DFT results

[HSE06] TiInAg3Se4 in P-43m, neutral point defect Vac_Ag, 36-atom supercell: computed maximum gap around the Fermi energy = 2.119 eV, computed gap between the highest occupied and lowest unoccupied levels = 0.000 eV
[derived from HSE06, and from the study of doping limits (r2SCAN, against HSE06's band edges)] Ga4SnSb2Te in I-42m: width of the Fermi-level window between the doping limits = 0.22 eV
[PBEsol] magnesium metasilicate post-perovskite in Cmcm, +2.4% axial strain in the [100] direction: effective mass of electrons = 0.37 m_0
[r2SCANh] NaAgGa2O4 in I-4 (remark: without LO-TO splitting): highest phonon wavenumber at q = 0 (without LO–TO splitting) = 759 cm^-1